First-principles data

Within r²SCAN+D3(BJ)-ATM, Mg3ZnHg2O6 (space group Pm, #6) is found to have a mixing energy relative to Zn2HgO3 and Mg2HgO3 in the R-3m structure of -0.958 meV per atom.

Within r²SCAN, ordered YCuSn0.5Ge0.5 (space group P3m1, #156) is found to have a mean ε2 over 800–2500 nm (interband only, no Drude term) of 13.

SrLaPt2Zn2 (space group P-3m1, #164) was studied in r²SCAN, where its small-sphere absorption in water over the 400–700 nm range equals 23 μm²/μm³ and its small-sphere absorption in water over the 700–1350 nm range equals 6.3 μm²/μm³.

The (100) surface of HfGe2BiO8 (space group I-4m2) (10.2 Å film) was studied in HSEsol, where its work function φ equals 7.29 eV.

Within r²SCAN+rVV10, Sr2BiAs2 (space group P4/mbm, #127) is found to have a product of resistivity and electron mean free path along the least favourable axis of 35.8 ×10⁻¹⁶ Ω m².

Tb4Fe3B6 (space group C2/m, #12) was studied in r²SCAN, where its elastic constant C44 equals 1.9 GPa, its elastic constant C55 equals 29.9 GPa, its elastic constant C66 equals 121 GPa, its elastic constant C15 equals -19.1 GPa, its elastic constant C25 equals 0.2 GPa and its elastic constant C35 equals 24.4 GPa.

Within r²SCAN, SrNi2Cu3 (space group P6/mmm, #191) is found to have an elastic constant C11 of 149 GPa, an elastic constant C12 of 77.5 GPa, an elastic constant C13 of 82.3 GPa, an elastic constant C33 of 212 GPa and an elastic constant C44 of 60.6 GPa.

C18H15Cl3O2 (space group P-1, #2) was studied in r²SCAN+rVV10, where its me* at 13° from b equals 2.4 m0 and its electron effective mass me* at 23° to [011] equals 7.2 m0.

Within rev-vdW-DF2, 2H-WSe2 (space group P6_3/mmc, #194) (-1% uniaxial strain along [0001]) is found to have a computed E_gap of 0.89 eV. When unstrained WSe2 (layer-type, P63/mmc) is measured, the band gap is 1.2 eV.

Within r²SCAN, Y3Rh5B2 (space group P4/mbm, #127) is found to have a product of resistivity and electron mean free path along the least favourable axis of 23.6 ×10⁻¹⁶ Ω m².

ZrRuZn11 (space group C2/m, #12) was studied in r²SCAN, where its Zr 4d electron count per atom (filled states) equals 3.6, its centre of gravity of the occupied Zr 4d states with respect to the Fermi energy equals -1.88 eV, its Ru 4d electron count per atom (filled states) equals 8.0, its centre of gravity of the occupied Ru 4d states with respect to the Fermi energy equals -2.19 eV, its Zn 3d electron count per atom (filled states) equals 10 and its centre of gravity of the occupied Zn 3d states with respect to the Fermi energy equals -7.67 eV.

amorphous Ni53Fe17Co16B14 was studied in r²SCAN (remark: a learned potential made the glass; some cells are partly ordered; this method failed its lab check), where its lattice component of the thermal conductivity at 300 K equals 0.96 W/m-K.

Within r²SCAN, CuBe2GaSe4 (space group I-42m, #121) (at 600 K) is found to have a third- to second-order force ratio F3/F2 in percent at classical thermal displacements of 25, a four-phonon scattering as a percentage of all scattering of heat-carrying phonons of 17 and a coherence contribution to lattice thermal conductivity in percent of 2.

Sc3PtIn3Ge2 (space group P-62m) was studied in r²SCAN, where its reflectance at a wavelength of 450 nm equals 53 %, its reflectance at a wavelength of 550 nm equals 53 %, its reflectance at a wavelength of 633 nm equals 51 % and its reflectance at a wavelength of 650 nm equals 51 %.

Within r²SCAN, Zn7Ga5 (space group C2/m, #12) is found to have a width of the hyperbolic frequency range of 0.00 eV and a mean ε2 over 800–2500 nm (interband only, no Drude term) of 86.

Rh2ZnGa (space group P4/mmm, #123) was studied in r²SCAN, where its 4d-projected local density of states at the Fermi level per eV per rhodium atom equals 0.41, its 3d-projected local density of states at the Fermi level per eV per zinc atom equals 0.014, its 4s-projected local density of states at the Fermi level per eV per gallium atom equals 0.025 and its 4p-projected local density of states at the Fermi level per eV per gallium atom equals 0.12.

Within r²SCAN, YBi2ScO6 (space group R3, #146) is found to have a most intense Raman peak of 76 cm⁻¹, an area percentage of the strongest Raman peak of 26, a scattering efficiency of the strongest Raman line of 920 ×10⁻⁹ per cm per sr, a total Raman efficiency S_tot of 3600 ×10⁻⁹ per cm per sr and an average ion-clamped dielectric constant of 5.17.

Hf5Si3 on 4H-SiC(0001) was studied in r²SCAN, where its interfacial energy equals 1.75 J m-2.

the Ag (100)/single-layer PdSe2 junction was studied in r²SCAN+rVV10, where its work of separation without relaxation equals 1.010 J m-2, its interlayer distance equals 2.371 Å, its WF of the contact equals 4.295 eV and its vacuum level shift on adding the 2D layer equals 0.261 eV.

Within r²SCAN, La2Au3Al4Si2 (space group Cmmm) is found to have a bulk modulus of 105 GPa.

ordered W1.5Mo1.5Al (space group R32, #155) was studied in r²SCAN, where its EFG Vzz (Al) equals -0.01 ×10²¹ V/m².

Within optB88-vdW, AgHfNbC (space group P2/m, #10) is found to have a D(E) averaged from about 0.2 eV below to about 0.2 eV above EF of 0.344 states/eV per atom.

Rb3PrBi2S6 (space group C2/m, #12) was studied in r²SCAN+rVV10, where its Rb 4p electron count per atom (filled states) equals 6.0, its VBM-referenced center of mass of the occupied Rb 4p partial DOS equals -10.30 eV, its Pr 5d electron count per atom (filled states) equals 1.8, its Bi 6s electron count per atom (filled states) equals 2.0, its VBM-referenced center of mass of the occupied Bi 6s partial DOS equals -9.47 eV and its Bi 6p electron count per atom (filled states) equals 2.1.

Mobile electrons in Cs3IO5 (space group Cmcm, #63) was studied in HSE06 + spin-orbit coupling, where its Seebeck coefficient (1e+18 cm⁻³ doping, 300 K) equals -419 μV/K, its Seebeck coefficient (1e+19 cm⁻³ doping, 300 K) equals -227 μV/K, its Seebeck coefficient (1e+20 cm⁻³ doping, 300 K) equals -75 μV/K and its Seebeck coefficient (1e+21 cm⁻³ doping, 300 K) equals -20 μV/K.

Within r²SCAN+U, Ca3Mn2V3O12 (space group Ia-3d, #230) is found to have a mass density of 3.89 g/cm³.

Within r²SCAN+rVV10, ordered Mg0.5Zn0.5Se (space group P-4m2, #115) is found to have a gravimetric heat capacity (T = 300 K) of 0.377 J g⁻¹ K⁻¹.

Within r²SCAN, Ag4Au5 (space group I4/mmm) is found to have a mean ε2 over 800–2500 nm (interband only, no Drude term) of 15.

Within r²SCAN, Sc3RhIn3Sn2 (space group P-62m, #189) is found to have a mean ε2 over 800–2500 nm (interband only, no Drude term) of 18.

Within r²SCAN+rVV10, AgB2AsO6 (space group C2/c) is found to have a G of 24.4 GPa, a Young's modulus (Y) of 62.0 GPa, a Poisson coefficient of 0.27, a mass density of 4.28 g/cm³, a bulk modulus −V(∂P/∂V) of 39.5 GPa and an A^U of 1.8.

CoSb2O6 (space group P4_2/mnm, #136) was studied in HSE (remark: in its own antiferromagnetic order), where its magnetic moment per atom equals 0.00 μB/atom.

The Si vacancy in wurtzite-derived ZnSiN2 was studied in r²SCAN with HSE06 band edges (remark: further charges may be stable), where its (3−/4−) CTL above the VBM equals 3.67 eV and its (3−/4−) CTL below the CBM equals 1.18 eV.

Mg3Ca (space group Fm-3m, #225) was studied in HISS, where its D(E) averaged from about 0.2 eV below to about 0.2 eV above EF equals 0.444 states/eV per atom and its mean magnitude of the group velocity on the Fermi surface equals 8.494 10⁵ m/s.